First-principles data

Within r²SCAN with HSE06 band edges, K_Li in K2LiAlH6 (space group R-3m, #166) is found to have a charge-state transition level (2+/0) referenced to the VBM of 0.85 eV and a charge-state transition level (2+/0) under the CBM of 2.84 eV.
Within r²SCAN+rVV10 with HSE06 band edges, Cl on Se's site in SrTeSe2 (space group Pm) (site 2c at 0.51 0.25 0.14) is found to have a charge-state transition level (1+/0) referenced to the VBM of 0.93 eV and a charge-state transition level (1+/0) under the CBM of 0.01 eV.
Within r²SCAN with HSE06 band edges, O vacancy in Al4GeO8 (space group C2/m) (site 4i at 0.36 0 0.54) (remark: further charges may be stable) is found to have a charge-state transition level (2+/0) referenced to the VBM of 3.92 eV and a charge-state transition level (2+/0) under the CBM of 2.03 eV.
Within r2SCAN, Ca on Hf's site next to N on O's site in monoclinic HfO2 (space group P21/c) is found to have a charge-state transition level (3+/2+) referenced to the VBM of 0.17 eV, a charge-state transition level (2+/1+) referenced to the VBM of 0.83 eV, a charge-state transition level (1+/0) referenced to the VBM of 1.27 eV, a charge-state transition level (0/2-) referenced to the VBM of 1.60 eV and a charge-state transition level (2-/3-) referenced to the VBM of 1.78 eV.
O_i in Y(SeO3)F (space group P21/m, #11) was studied in r²SCAN with HSE06 band edges, where its charge-state transition level (0/1-) referenced to the VBM equals 3.00 eV, its charge-state transition level (0/1-) under the CBM equals 2.50 eV, its charge-state transition level (1-/2-) referenced to the VBM equals 3.18 eV and its charge-state transition level (1-/2-) under the CBM equals 2.32 eV.
Nb on Zr's site next to interstitial O in monoclinic ZrO2 (space group P21/c) was studied in r2SCAN (remark: Nb_Zr–O_i(-3) is lower with its parts further apart; the host may rearrange around Nb_Zr–O_i(-3)), where its charge-state transition level (2-/3-) referenced to the VBM equals 3.85 eV.
Within r²SCAN with HSE06 band edges, C on N's site in Sr7GeN6 (space group Pbcn) (site 8d at 0.04 0.4 0.36) is found to have a charge-state transition level (1+/0) referenced to the VBM of 0.77 eV, a charge-state transition level (1+/0) under the CBM of 1.38 eV, a charge-state transition level (0/1-) referenced to the VBM of 1.48 eV and a charge-state transition level (0/1-) under the CBM of 0.67 eV.
N vacancy in ScAl7N8 (space group Cm) (site 2a at 0.76 0 0.65) was studied in HSE06 (remark: further charges may be stable), where its charge-state transition level (3+/2+) referenced to the VBM equals 0.81 eV, its charge-state transition level (3+/2+) under the CBM equals 4.57 eV, its charge-state transition level (2+/1+) referenced to the VBM equals 1.37 eV, its charge-state transition level (2+/1+) under the CBM equals 4.01 eV, its charge-state transition level (1+/0) referenced to the VBM equals 3.62 eV and its charge-state transition level (1+/0) under the CBM equals 1.76 eV.
Si_Se in silicon diselenide (SiSe2) (space group I-42d, #122) was studied in r²SCAN+rVV10 with HSE06 band edges, where its charge-state transition level (2+/1+) referenced to the VBM equals 0.42 eV, its charge-state transition level (2+/1+) under the CBM equals 2.85 eV, its charge-state transition level (1+/0) referenced to the VBM equals 0.85 eV, its charge-state transition level (1+/0) under the CBM equals 2.42 eV, its charge-state transition level (0/1-) referenced to the VBM equals 1.77 eV and its charge-state transition level (0/1-) under the CBM equals 1.51 eV.
Within HSE06, Li_Sr in Sr2BiScO6 (space group P21/c, #14) is found to have a charge-state transition level (2+/1+) referenced to the VBM of 0.73 eV, a charge-state transition level (2+/1+) under the CBM of 2.98 eV, a charge-state transition level (1+/1-) referenced to the VBM of 1.00 eV and a charge-state transition level (1+/1-) under the CBM of 2.71 eV.
H vacancy in C13H8AgF3N2O3S2 (space group P-1) (site 2i at 0.47 0.64 0.51) was studied in HSE06, where its charge-state transition level (1+/0) referenced to the VBM equals 0.28 eV, its charge-state transition level (1+/0) under the CBM equals 3.13 eV, its charge-state transition level (0/1-) referenced to the VBM equals 2.36 eV and its charge-state transition level (0/1-) under the CBM equals 1.05 eV.
Within r²SCAN+rVV10 with HSE06 band edges, Al_Ti in Hf2TiS6 (space group C2/m, #12) is found to have a charge-state transition level (0/1-) referenced to the VBM of 0.00 eV and a charge-state transition level (0/1-) under the CBM of 1.30 eV.
V_Br in KInBr3 (space group P-3, #147) (on the 6g position, fractional coordinates 0.09, 0.39, 0.12) was studied in r²SCAN+rVV10 with HSE06 band edges, where its charge-state transition level (1+/1-) referenced to the VBM equals 2.34 eV and its charge-state transition level (1+/1-) under the CBM equals 0.98 eV.
N_Se in stannite-type copper zinc germanium selenide was studied in r²SCAN with HSE06 band edges (remark: further charges may be stable), where its charge-state transition level (0/1-) referenced to the VBM equals 0.17 eV and its charge-state transition level (0/1-) under the CBM equals 0.64 eV.
Cl_O in Rb2Bi2(SeO3)3F2 (space group Cm, #8) (4b site (0.31, 0.22, 0.04)) was studied in HSE06 (remark: further charges may be stable), where its charge-state transition level (1+/0) referenced to the VBM equals 2.11 eV, its charge-state transition level (1+/0) under the CBM equals 2.42 eV, its charge-state transition level (0/1-) referenced to the VBM equals 2.68 eV and its charge-state transition level (0/1-) under the CBM equals 1.84 eV.
Ca_Ge in CaGeSiO5 (space group C2/c, #15) was studied in HSE06, where its charge-state transition level (1+/1-) referenced to the VBM equals 0.75 eV, its charge-state transition level (1+/1-) under the CBM equals 4.97 eV, its charge-state transition level (1-/2-) referenced to the VBM equals 1.66 eV and its charge-state transition level (1-/2-) under the CBM equals 4.06 eV.
Within r²SCAN with HSE06 band edges, S vacancy in Cu2GaAlSe2S2 (space group C2) is found to have a charge-state transition level (2+/0) referenced to the VBM of 0.35 eV, a charge-state transition level (2+/0) under the CBM of 1.82 eV, a charge-state transition level (0/1-) referenced to the VBM of 1.54 eV, a charge-state transition level (0/1-) under the CBM of 0.63 eV, a charge-state transition level (1-/2-) referenced to the VBM of 1.88 eV and a charge-state transition level (1-/2-) under the CBM of 0.29 eV.
Within HSE06, a Zn_Ga-Ga_As pair in zinc-blende gallium arsenide is found to have a charge-state transition level (1+/0) referenced to the VBM of 0.08 eV, a charge-state transition level (1+/0) under the CBM of 1.27 eV, a charge-state transition level (0/1-) referenced to the VBM of 0.31 eV, a charge-state transition level (0/1-) under the CBM of 1.03 eV, a charge-state transition level (1-/2-) referenced to the VBM of 1.28 eV and a charge-state transition level (1-/2-) under the CBM of 0.07 eV.
Within r²SCAN+rVV10 with HSE06 band edges, As_Te in BiSiTe3 (space group P-31m, #162) is found to have a charge-state transition level (0/1-) referenced to the VBM of 0.02 eV and a charge-state transition level (0/1-) under the CBM of 1.16 eV.
Within HSE06, Tb_Bi in BiZn2VO6 (space group P-1, #2) (remark: further charges may be stable; 4f levels left out) is found to have a charge-state transition level (2+/0) referenced to the VBM of 0.66 eV and a charge-state transition level (2+/0) under the CBM of 3.39 eV.
V_S in sarabauite (CaSb10O10S6) (frac. coords [0.2, 0.48, 0.97], Wyckoff symbol 8f) was studied in HSE06 (remark: further charges may be stable; The perfect crystal gains by a distortion that a defect or a carrier set off in another calculation, so it is probably unstable at 0 K, and these numbers are for the undistorted form), where its charge-state transition level (2+/0) referenced to the VBM equals 1.19 eV and its charge-state transition level (2+/0) under the CBM equals 1.32 eV.
Within r²SCAN with HSE06 band edges, F on Se's site in chalcopyrite CuAlSe2 (space group I-42d) is found to have a charge-state transition level (1+/1-) referenced to the VBM of 1.63 eV and a charge-state transition level (1+/1-) under the CBM of 0.65 eV.
A H_i-V_Hf pair in ordered Hf0.5Zr0.5O2 (space group Pc, #7) (ordered alloy phase) was studied in r2SCAN (remark: the host may rearrange around v_Hf–H_i(0)), where its charge-state transition level (0/1-) referenced to the VBM equals 0.87 eV.
Within r2SCAN, S on C's site next to interstitial C in 4H-SiC (space group P63mc) (remark: S_C–C_i(0) has rearranged away from the named sites) is found to have a charge-state transition level (1+/0) referenced to the VBM of 0.77 eV.
C on O's site in tetragonal YOF (space group P4/nmm) was studied in r²SCAN with HSE06 band edges, where its charge-state transition level (4+/2+) referenced to the VBM equals 2.71 eV, its charge-state transition level (4+/2+) under the CBM equals 3.92 eV, its charge-state transition level (2+/1+) referenced to the VBM equals 3.07 eV, its charge-state transition level (2+/1+) under the CBM equals 3.56 eV, its charge-state transition level (1-/2-) referenced to the VBM equals 4.00 eV and its charge-state transition level (1-/2-) under the CBM equals 2.63 eV.
Within HSE06, Sb_i in calcium pyroantimonate (Ca2Sb2O7) (space group Imma, #74) (remark: further charges may be stable) is found to have a charge-state transition level (5+/3+) referenced to the VBM of 1.09 eV, a charge-state transition level (5+/3+) under the CBM of 2.70 eV, a charge-state transition level (3+/2+) referenced to the VBM of 2.99 eV, a charge-state transition level (3+/2+) under the CBM of 0.80 eV, a charge-state transition level (2+/1+) referenced to the VBM of 3.60 eV and a charge-state transition level (2+/1+) under the CBM of 0.19 eV.
V_P in ZnSiAsP (space group Cc, #9) was studied in HSE06, where its charge-state transition level (1+/1-) referenced to the VBM equals 0.91 eV and its charge-state transition level (1+/1-) under the CBM equals 0.90 eV.
Within r²SCAN with HSE06 band edges, Co_Si in Ba5Si2N6 (space group P212121, #19) (Wyckoff position 4a (0.19, 0.63, 0.81)) (remark: further charges may be stable) is found to have a charge-state transition level (1-/2-) referenced to the VBM of 2.19 eV and a charge-state transition level (1-/2-) under the CBM of 0.28 eV.
Within r²SCAN with HSE06 band edges, C_P in calcium monophosphide (CaP) (space group P-62m, #189) (2e site (0, 0, 0.3)) is found to have a charge-state transition level (1+/0) referenced to the VBM of 0.33 eV, a charge-state transition level (1+/0) under the CBM of 0.68 eV, a charge-state transition level (0/1-) referenced to the VBM of 0.79 eV and a charge-state transition level (0/1-) under the CBM of 0.21 eV.
Cl_S in AuPS4 (space group P-1, #2) (Wyckoff 2i, at 0.33 0.97 0.83 in direct coordinates) was studied in DD-RSH-CAM, where its charge-state transition level (1+/0) referenced to the VBM equals 0.75 eV, its charge-state transition level (1+/0) under the CBM equals 1.68 eV, its charge-state transition level (0/1-) referenced to the VBM equals 1.74 eV and its charge-state transition level (0/1-) under the CBM equals 0.69 eV.
Within DD-RSH-CAM, V_S in CsKZrS3 (space group C2/c, #15) (4e site (0, 0.79, 0.25)) (remark: further charges may be stable) is found to have a charge-state transition level (2+/1+) referenced to the VBM of 2.38 eV, a charge-state transition level (2+/1+) under the CBM of 1.63 eV, a charge-state transition level (1+/0) referenced to the VBM of 3.16 eV and a charge-state transition level (1+/0) under the CBM of 0.86 eV.
Within HSE06, V_Zn in ordered ZnSe0.25S0.75 (space group P-43m, #215) (remark: further charges may be stable) is found to have a charge-state transition level (2+/0) referenced to the VBM of 0.49 eV, a charge-state transition level (2+/0) under the CBM of 2.57 eV, a charge-state transition level (0/1-) referenced to the VBM of 0.87 eV, a charge-state transition level (0/1-) under the CBM of 2.19 eV, a charge-state transition level (1-/2-) referenced to the VBM of 1.00 eV and a charge-state transition level (1-/2-) under the CBM of 2.06 eV.